We ran r2SCAN+U on PaGeMoO6 (P-31c) and found that its volume is 12.0 Å³ per atom. When Cd2GaBiO6 (cadmium gallium bismuth oxide) (R3, no. 146) is calculated with DFT-PBEsol, the volume is 12.2 Å³ per atom. When SnTaF6 (tin tantalum fluoride) (Fm-3m, no. 225) is calculated with DFT (r2SCAN), the volume is 21.3 Å³ per atom. We ran DFT (r2SCAN) on Ni8FeS8 (Fm-3m) and found that its volume is 14.7 Å³ per atom. We ran r2SCAN+rVV10 on KCeUS4 (Imma) and found that its volume is 30.9 Å³ per atom. When MnGaMoO6 (manganese gallium molybdenum oxide) (P42nm, no. 102) is calculated with r2SCAN+U, the volume is 10.1 Å³ per atom. We ran DFT (r2SCAN) on Gd2NiCuIn (Amm2) and found that its volume is 21.3 Å³ per atom. When Ti4CO3 (Pm-3m) is calculated with DFT-PBEsol, the volume is 9.6 Å³ per atom. We ran r2SCAN+rVV10 on InSbSe2 (R-3m, no. 166) and found that its volume is 26.6 Å³ per atom. We ran r2SCAN+rVV10 on C12H13NO2 (P21, no. 4) and found that its volume is 8.9 Å³ per atom. When In2Ga2NSb3 (P3m1, no. 156) is calculated with DFT (LDA), the volume is 25.7 Å³ per atom. We ran PET-OMat-S (machine-learned potential) on ZrMoGe (zirconium molybdenum germanide) (Pnma, no. 62) and found that its volume is 17.6 Å³ per atom. When Rb8Br5Cl3 (R-3m, no. 166) is calculated with r2SCAN+rVV10, the volume is 38.2 Å³ per atom. We ran DFT (r2SCAN) on K3RbCu2Sb2 (potassium rubidium copper antimonide) (Pm, no. 6) and found that its volume is 33.4 Å³ per atom. When Tl2SeBr4 (I4/mmm, no. 139) is calculated with HSEsol, the volume is 34.0 Å³ per atom. When C12H8Cl6O2 (P-1) is calculated with r2SCAN+rVV10, the volume is 12.7 Å³ per atom.